With PBEsol, we obtain for mercury difluoride [Fm3̄m] (uniaxially strained by -0.8% along [111]) a lowest optical phonon frequency at Γ (imaginary shown as negative) of 189.6 cm^-1.
Calculations on CdHgSeTe [P3m1] (-1.5% uniaxial strain along [0001], other dimensions held) with Stillinger-Weber (force field) yield a lowest optical phonon frequency at Γ (imaginary shown as negative) of 52.24 cm^-1.
With revPBE, we obtain for InScN2 [P-4m2] a lowest optical phonon frequency at Γ (imaginary shown as negative) of 156.5 cm^-1.
Calculations on TaWC [P3m1] (lattice parameters set to TaNbC values) with PBEsol yield a lowest optical phonon frequency at Γ (imaginary shown as negative) of 129.1 cm^-1, a phonon-limited in-plane resistivity ρ_ab at 300 K of 14.13 uOhm cm, a ρ_ph(300 K) along c of 11.91 uOhm cm, an electron-phonon coupling strength λ of 0.368 and a mean free path l_e of conduction electrons at 300 K of 8.735 nm.
Calculations on AlB₂N₂P [I4̄m2] with SevenNet-0 (machine-learned potential) (remark: doubtful: it relaxed to a cell whose proportions differ from the given one's by over 8%) yield a lowest optical phonon frequency at Γ (imaginary shown as negative) of 216.2 cm^-1.
With PET-OMat-S (machine-learned potential), we obtain for ordered Sn₁.₅Ge₀.₅C [Cm] a lowest optical phonon frequency at Γ (imaginary shown as negative) of 40.46 cm^-1.
Calculations on NiCuSn [P3m1] with PET-OMat-S (machine-learned potential) yield a lowest optical phonon frequency at Γ (imaginary shown as negative) of 88.40 cm^-1.
With r2SCAN+rVV10, we obtain for ordered Mg₀.₅Zn₀.₅O [P3m1] a lowest optical phonon frequency at Γ (imaginary shown as negative) of 133.3 cm^-1.
With PBEsol, we obtain for W₂MoN₃ [P6̄m2] a lowest optical phonon frequency at Γ (imaginary shown as negative) of 85.01 cm^-1.
Calculations on Hf₂Pd [I4/mmm] with SevenNet-0 (machine-learned potential) yield a lowest optical phonon frequency at Γ (imaginary shown as negative) of 83.25 cm^-1.
With PBEsol, we obtain for LiZnGe [P63mc] a lowest optical phonon frequency at Γ (imaginary shown as negative) of 52.46 cm^-1, a phonon-limited in-plane resistivity ρ_ab at 300 K of 31.20 uOhm cm, a ρ_ph(300 K) along c of 15.73 uOhm cm, an electron-phonon coupling strength λ of 0.838 and a mean free path l_e of conduction electrons at 300 K of 5.440 nm.
With GFN1-xTB (tight binding), we obtain for In4P3Sb [P-43m] a lowest optical phonon frequency at Γ (imaginary shown as negative) of 22.95 cm^-1.
Calculations on Ta3AlC [Pm-3m] with PBEsol yield a lowest optical phonon frequency at Γ (imaginary shown as negative) of 133.7 cm^-1.
With SevenNet-0 (machine-learned potential), we obtain for ordered PdGe₀.₅Si₀.₅ [P2₁/m] a lowest optical phonon frequency at Γ (imaginary shown as negative) of 53.04 cm^-1.
With PBEsol, we obtain for Nb₂ZrC [P6₃/mmc] a lowest optical phonon frequency at Γ (imaginary shown as negative) of -69.32 cm^-1.
With PBEsol, we obtain for fluorite CdF2 [Fm-3m] a lowest optical phonon frequency at Γ (imaginary shown as negative) of 218.0 cm^-1.